Computed values

tetragonal ZrCoAl5 [P4/mmm, no. 123] was studied in r²SCAN, where its bulk modulus equals 121 GPa. Hf2Ir [I4/mcm] was studied in r²SCAN, where its energy of formation equals -0.75 eV per atom. SmTeBr [Pnma] was studied in r²SCAN (remark: 4f moments left out), where its net moment equals 0.00 μB per atom. hexagonal La2O3 [P-3m1, no. 164] (under uniaxial strain of -3.6% in the [0001] direction) was studied in GGA-PBEsol, where its lowest optical phonon at the zone centre (negative if imaginary) equals 108.5 cm⁻¹, its mean lattice thermal conductivity at 300 K equals 5.108 W/(m K), its lattice thermal conductivity across the c axis at 300 K equals 4.747 W/(m K), its lattice thermal conductivity along the c axis at 300 K equals 5.830 W/(m K) and its mean lattice thermal conductivity at 300 K with a single isotope of each element equals 5.109 W/(m K). cubic ZnCdAl4O8 [F-43m, no. 216] was studied in GGA-PBEsol (remark: doubtful), where its hole mass (harmonic mean over directions) equals 0.888 m_e. Within r²SCAN, KBr3 [Pnma] is found to have a density of 3.48 g/cm³, an energy above competing phases of -32 meV/atom and a cohesive energy of 2.25 eV/atom. trigonal Nb3WAl2C2 [P3m1, no. 156] was studied in GGA-PBE, where its density of states within about 0.2 eV of the Fermi level equals 0.381 states/eV per atom. Within r²SCAN, orthorhombic MgMn2Ni3Ge3 [Pnma, no. 62] is found to have a calculated band gap of 0.00 eV.